Calculated properties

Calculations on CaMg4Pd2 intermetallic in P42/mnm with DFT-PBEsol yield a volume of the conventional unit cell of 290.1 Å³ and a number of formula units Z of 2.

With rev-vdW-DF2, we obtain for GeS in Pca21 a cell volume of 170.1 Å³, a number of atoms in the cell of 8 and a volume per atom of 21.26 Å³.

Calculations on C18H10F2N2S4 in P-1 with r2SCAN+D3(BJ) yield a unit cell volume (36 atoms) of 400.2 Å³ and a volume per atom of 11.12 Å³.

With DFT-HSE06, we obtain for Ag2Cu3Al3 intermetallic in R32 a unit cell volume (hexagonal axes, 24 atoms) of 353.7 Å³.

Calculations on CeB2C in R-3m with DFT-r2SCAN yield a unit cell volume (hexagonal axes, Z = 9) of 428.8 Å³ and a volume per atom of 11.91 Å³.

Calculations on VFeCoAl in F-43m with SevenNet-l3i5 (machine-learned potential) yield a volume of the conventional unit cell (Z = 4) of 188.8 Å³.

With MACE-MPA-0+D3(BJ) (machine-learned potential), we obtain for Sr4SSe3 in Cmmm a unit-cell volume of 468.7 Å³ and a number of formula units Z of 2.

With GFN1-xTB (tight binding), we obtain for SnGe3Si8 in P1 a unit cell volume (Z = 1) of 278.3 Å³ and a volume per atom of 23.19 Å³.